orthorhombic RbNa2LiCl4 [#63] | r²SCAN+rVV10 | hole effective mass along the c axis: 2.0 m_e | mh* along a: 7.2 m_e | effective hole mass parallel to b: 7.5 m_e
orthorhombic C14H16O2Pd [#20] | r²SCAN+rVV10 | hole effective mass along the c axis: 2.9 m_e | effective hole mass parallel to b: 22 m_e
alpha-La2S3 | r²SCAN+rVV10 | hole effective mass along the c axis: 0.93 m_e | mh* along a: 0.98 m_e | effective hole mass parallel to b: 1.7 m_e
trigonal Cs3Na2PuCl9 [#164] | r²SCAN+rVV10 | mh (∥ ab): 2.5 m_e